Computed values

tetragonal Ta3Te (space group P4/nmm) / r2SCAN / total magnetization per formula unit 0.00 μ_B
monoclinic C2N3Ti8 (space group C2/m) / PBEsol / magnetic moment per formula unit 0.00 μB
tetragonal Gd2O4Pd (space group I4/mmm) / r2SCAN / magnetic moment 0.00 μB/formula unit
MnRh2Al (space group Fm-3m) / r2SCAN+rVV10 (remark: other calculations of this phase find no net moment) / total magnetization per formula unit 4.31 μ_B
tetragonal GeNb2Ti (space group P4_2/mmc) / r2SCAN / total magnetic moment per formula unit 0.75 μB
spinel Co3O4 / r2SCAN+U / magnetic moment per formula unit 0.00 μB
cubic Cs2H6LaNa (space group Fm-3m) / PBE / magnetic moment per formula unit 0.00 μB
Cd3As2 (space group Cmcm) / r2SCAN+rVV10 / net magnetic moment 0.00 μB/formula unit
tetragonal CuTi (space group P4/mmm) / PBEsol (remark: other calculations of this phase find no net moment) / net moment per formula unit 0.87 μB
orthorhombic BBaBiO4 (space group Pnma) / r2SCAN+rVV10 / total spin moment per formula unit 0.00 μB
Ba2Ti6O13 (space group C2/m) / r2SCAN / total magnetization per formula unit 0.00 μ_B
monoclinic Ca2(OH)4·3H2O (space group C2) / r2SCAN+D3 / magnetic moment 0.00 μB per formula unit